Hf2AgCu (P4mm), (110) surface, 7.0 Å film by HSE06 (remark: doubtful: it includes the strain energy of another functional's geometry) -> surface energy 1.9 J/m2
CsBaBi(0 1 1) slab (Pnma, no. 62) by r²SCAN+rVV10 -> surface energy 0.4 J/m2
CrTiNb8O7 (P4/mmm), (100) surface, no spin by PBEsol -> surface energy 1.9 J/m2
CdIn4Sb4S (R3m), (11-26) surface by r²SCAN+rVV10 -> surface energy 0.6 J/m2